Calculated properties

tetragonal MnGaSi (#107)
functional: r2SCAN meta-GGA
magnetization M: 0.00 μB/atom

monoclinic HfO2 (P21/c), Ca on Hf's site next to Mg on Hf's site
functional: HSE06 hybrid DFT
remark: the host may rearrange around Ca_Hf–Mg_Hf(0); the host may rearrange around Ca_Hf(0)
pairing energy (neutral defects, positive if bound): 1.07 eV

C4H14Cl2N2O (C2/c)
functional: r²SCAN+rVV10
abs(CQ) for N: 1.20 MHz
N NQR frequency ν_NQR (highest line): 1.16 MHz
principal component of the electric field gradient at the chlorine site: 2.49 ×10²¹ V/m²
EFG asymmetry parameter η at the Cl site: 0.77
abs(CQ) for Cl: 4.91 MHz
Cl NQR frequency ν_NQR (highest line): 2.69 MHz

hexagonal KHgSb (#194)
functional: GGA-PBEsol
remark: without LO-TO splitting
highest phonon wavenumber at q = 0 (without LO–TO splitting): 137 1/cm

AuNi5Te8 (I-4m2)
functional: PBEsol+DMFT
max. long-lived d moment (PM state): 0.102 μ_B
max. d-shell μ_inst: 1.016 μ_B

tetragonal Ca₂NiPt₃Ge₄ (#115)
functional: r2SCAN meta-GGA
principal component of the electric field gradient at the calcium site: 1.01 ×10²¹ V/m²
EFG asymmetry parameter η at the Ca site: 0.20
abs(CQ) for Ca: 0.999 MHz
Ca NQR frequency ν_NQR (highest line): 0.213 MHz
principal component of the electric field gradient at the nickel site: 0.82 ×10²¹ V/m²
EFG asymmetry parameter η at the Ni site: 0.00

rhombohedral Ti₂Ta₂C₃O (#166)
functional: r2SCAN meta-GGA
bulk modulus B0: 278 GPa

trigonal DyCu₂InO₄ (#164)
functional: r²SCAN shifted to the HSE06 gap
static refractive index n(0): 2.06
ε_inf: 4.23
589 nm refractive index: 2.13
birefringence in the long-wavelength limit: 0.143
birefringence Δn at 589 nm: 0.180
direct absorption onset at α = 1 μm⁻¹: 3.08 eV

hexagonal LaCuSn (#194), (101̄2) surface, outermost layer CuSn, subsurface 2 La
functional: r2SCAN meta-GGA
surface energy γ: 0.94 J/m²

tetragonal BaPd₂P₄ (#139)
functional: HSE06 + SOC
thermopower S (undoped, T = 300 K): 24 μV K⁻¹
thermopower S (undoped, T = 600 K): 37 μV K⁻¹
thermopower S (undoped, T = 900 K): 37 μV K⁻¹

monoclinic Cs₄AuCuAs₂ (#12)
functional: GGA-PBEsol
CBM effective mass: 0.39 m₀

orthorhombic Nb₈Si₁₁As₅ (#25)
functional: r2SCAN meta-GGA
magnetization M: 0.00 μB/atom

Na4CP2O7·2H2O (P-4)
functional: r²SCAN+rVV10
ΔE(VB1–VB2): 0.00 eV

amorphous Si92N8 at 2.439 g/cm³
functional: r²SCAN+rVV10
remark: a learned potential made the glass
harmonic vibrational heat capacity per unit mass at 500 K: 0.837 J g⁻¹ K⁻¹
harmonic vibrational heat capacity per unit mass at 600 K: 0.862 J g⁻¹ K⁻¹

orthorhombic Sr₆As₃O (#36)
functional: r²SCAN+rVV10
distance to the convex hull: 110 meV/atom
cohesive energy Ec: 3.92 eV atom⁻¹
density: 3.91 g/cm^3

tetragonal MgMn₂F₆ (#136), T = 300 K
functional: r²SCAN+U
a-axis lattice thermal conductivity: 6.3 W/(m K)
κph ∥ b: 6.3 W/(m K)
lattice thermal conductivity along the c axis: 7.5 W/(m K)

orthorhombic Sc₂MnCo₃ (#65), same cell size and shape as Sc₂MnRh₃
functional: GGA-PBEsol
average nearest-neighbor distance ⟨dNN⟩: 2.605 angstrom
average distance from the Co site to the atoms in its nearest-neighbour shell: 2.860 angstrom

rhombohedral HgIn₄P₄S (#160), S antisite on the P site, crystallographic site 3a located at 0, 0, 0.05
functional: HSE06 hybrid DFT
(+/0) donor level above the valence band: 1.17 eV
(+/0) donor level below the conduction band: 0.00 eV

MgGa2Te2Se2 (P1)
functional: r²SCAN+rVV10 and r²SCAN
remark: signs depend on the cell's orientation
piezoelectric constant d21: -0.9 pC/N
piezoelectric constant d22: 1.6 pC/N
piezoelectric constant d23: -0.4 pC/N
piezoelectric constant d24: -0.2 pC/N
piezoelectric constant d25: -3.1 pC/N
piezoelectric constant d26: 0.7 pC/N

Mo2MnFe3 (P63/mmc)
functional: r2SCAN meta-GGA
principal component of the electric field gradient at the molybdenum site: 1.04 ×10²¹ V/m²
EFG asymmetry parameter η at the Mo site: 0.00
abs(CQ) for Mo: 0.552 MHz
Mo NQR frequency ν_NQR (highest line): 0.166 MHz
principal component of the electric field gradient at the manganese site: -0.73 ×10²¹ V/m²
EFG asymmetry parameter η at the Mn site: 0.00

half-Heusler LaPdBi, T = 600 K
functional: r²SCAN+rVV10
wavenumber below which vibrational modes carry 50% of the heat current: 48 1/cm
wavenumber below which vibrational modes carry 90% of the heat current: 85 1/cm

HfZrO₄ (#4), Mg atom occupying a Zr lattice site
functional: DD-RSH-CAM
remark: further charges may be stable
(0/2−) transition level above the valence band: 2.09 eV
(0/2−) transition level below the conduction band: 4.65 eV

rhombohedral Li₃Y₃HfSe₈ (#166)
functional: r²SCAN shifted to the HSE06 gap
static refractive index n(0): 2.52
ε_inf: 6.35
589 nm refractive index: 2.75
birefringence in the long-wavelength limit: 0.160
birefringence Δn at 589 nm: 0.240
direct absorption onset at α = 1 μm⁻¹: 2.57 eV

triclinic C₂₀H₁₇ClN₂O₄ (#1)
functional: r²SCAN+rVV10
electron effective mass at 7° from [111̄]: 8.3 m₀
electron effective mass at 13° from [111]: 40 m₀